Calculated properties

Task: estimate the HSE06 result for Rb$_{2}$BaPt$_{2}$(CN)$_{8}$ (P4/mmm, #123).
Answer: theoretical least direct gap 2.78 eV, theoretical band gap with spin-orbit coupling 2.61 eV and theoretical least direct gap with spin-orbit coupling 2.61 eV

Task: estimate the r2SCAN result for the (100) surface plane of half-Heusler LiCdAs (F-43m, #216) (top layer half a plane of LiCd, then As).
Answer: surface energy 0.8 J/m2

Q: What does HSE06 give for rhombohedral GeTe (+1% uniaxial strain along [1-100])?
A: The mean transverse strain is -0.315 %.

Task: estimate the r2SCAN result for Ti$_{2}$Ir (I4/mmm, #139).
Answer: volume 15 Å³/atom